Calculated properties

Formula & Space group & System & Theory & Remark & Result \\
\hline
Cs6SCl2 & Pnnm & - & r2SCAN+rVV10 & - & ⟨q_Bader⟩(Cs) 0.55 e; ⟨q_Bader⟩(S) -1.51 e; ⟨q_Bader⟩(Cl) -0.90 e \\
Ba3NdRu2O9 & P6_3/m & - & r2SCAN shifted to the HSE06 gap & 4f levels left out & theoretical absorption onset relative to the band gap 0.25 eV; photon energy hν at the 10 per micron onset of direct absorption 1.96 eV; α_dir(589 nm) 9.6 per μm; ideal PCE at 0.5 μm absorber thickness (direct transitions only) 22.2 % \\
AgCuAl2O4 & P-6m2 & - & r²SCAN & - & nearest-neighbour bond length d(Cu–O) 1.86 Å; nearest-neighbour bond length d(Al–O) 1.91 Å; nearest-neighbour bond length d(Ag–O) 2.11 Å \\
TaAs2 & P6422 & - & PET-OMat-S (machine-learned potential) & - & ΔH_f -0.12 eV/atom \\
P42/mnm GeO2(101) on R-3c Ga2O3(10-11) & - & - & r2SCAN+rVV10 & - & ideal work of separation (W_sep) 1.48 J/m^2; shortest nearest-neighbour distance across the interface 1.84 Å; interfacial dipole shift -0.14 eV \\
BaSr3SbBr5 & Imm2 & (010) plane strained biaxially by -2.4% & DFT-LDA & - & theoretical bandgap energy 1.04 eV \\
AgBi2Se3Cl & P21/m & - & phonons at Γ and the response to a field (r2SCAN+rVV10) & - & static dielectric constant used in AMSET 70.6; effective polar phonon energy 17 meV \\
Mn4GaAl3 & Pmmm & - & r²SCAN & - & average Bader volume of Mn 14.8 Å3; average Bader volume of Ga 16.9 Å3; average Bader volume of Al 11.8 Å3 \\
In3GaTe4 & I-42m & - & r2SCAN+rVV10 & - & ρ_calc 6.19 g/cm3; energy above the convex hull of competing phases 76 meV/atom; cohesion energy 2.98 eV/atom; N(E_F) 0.03 per eV per atom \\
Sr2Ir4ZnGe3 & P-4m2 & - & r²SCAN & - & average volume per atom 18.6 A^3/atom \\
crystalline Au3Ta/amorphous HfO2 stack & - & - & r²SCAN & a learned potential made the glass & electrode work function (WF) after interface cleavage 4.717 eV; work of separation with slabs frozen at the interface geometry 2.310 J/m^2 \\
HfSnO3(0001) surface & R-3 & - & r2SCAN+rVV10 & - & γ_surf 0.13 J/m^2 \\